Computed values

compound  space group  method  result
Hf3STe5  P3m1, trigonal  r2SCAN+rVV10  cell volume V 263.8 Å³; number of atoms in the cell 9
HfSSe  R3m, rhombohedral  rev-vdW-DF2  cell volume V (hexagonal axes) 210.2 Å³; number of formula units Z 3
HoN  Fm-3m, cubic  DFT-PBEsol  cell volume V (Z = 4) 109.2 Å³
Hg3AsCl2Br  Pm  MACE-MPA-0 (machine-learned potential)  cell volume V (7 atoms) 241.2 Å³
Sc2LaF3At6  Cm, monoclinic  PET-MAD-S 1.6+D3(BJ) (machine-learned potential)  cell volume V (Z = 2) 676.8 Å³
NiScC2  Amm2, orthorhombic  SG4  cell volume V 82.67 Å³; number of formula units Z 2
Tl2SbBi  P-4m2, tetragonal  rev-vdW-DF2  cell volume V 164.9 Å³; number of formula units Z 1
SrSe3  P21  r2SCAN+rVV10  cell volume V 228.2 Å³; number of formula units Z 2